DFT results

compound; space group; theory; remark; result
Ge2SnC2; #12; PET-OMAD-S (machine-learned potential); doubtful: it relaxed to a cell whose proportions differ from the given one's by over 8%; volume of the unit cell (20 atoms) 295.1 Å³
Ir2Ga2Sn; Pbcn; DFT-r2SCAN; -; conventional cell volume (Z = 8) 670.0 Å³